First-principles data

According to r²SCAN, K₄Ag₃O₆ (C2/m) has a net magnetic moment of 0.00 μB/formula unit. At the r²SCAN level, Ir₃Zn (P6₃/mmc) shows a magnetic moment per formula unit of 0.00 μB. According to PBEsol, Fe₃Ag (Pm3̄m) has a magnetic moment of 7.53 μB/formula unit. At the OFR2 level, CrAg₅P (P4/mmm) (remark: not the ground state) shows a magnetic moment of 4.50 μB per formula unit. According to PBEsol, B2 CoHf (remark: not the ground state) has a magnetic moment of 0.40 μB per formula unit. At the r²SCAN level, Mg3Zr5Rh2Cd2 (F-43m) shows a total spin moment of 0.00 μB per formula unit. At the r²SCAN level, Na₂AlBO₄ (I4̄) shows a net moment per formula unit of 0.00 μB. At the r²SCAN level, CrRh₄NiAl₂ (P4/mmm) (remark: another spin order may be lower) shows a total magnetic moment per formula unit of 5.06 μB.